Computed values

Task: estimate the r2SCAN result for Bi<sub>2</sub>MgO<sub>4</sub> in C2/m, monoclinic.
Answer: Fröhlich coupling α of the electrons 1.91, binding of the electrons' large polaron 105.0 meV, mass of the electrons' large polaron 0.701 mₑ, Fröhlich coupling α of the holes 3.44, binding of the holes' large polaron 196.0 meV and mass of the holes' large polaron 3.749 mₑ

Task: estimate the r2SCAN result for trirutile Al<sub>2</sub>TeO<sub>6</sub>.
Answer: Fröhlich coupling α of the electrons 1.49, binding of the electrons' large polaron 142.2 meV, mass of the electrons' large polaron 0.616 mₑ, Fröhlich coupling α of the holes 2.53, binding of the holes' large polaron 246.3 meV and mass of the holes' large polaron 2.281 mₑ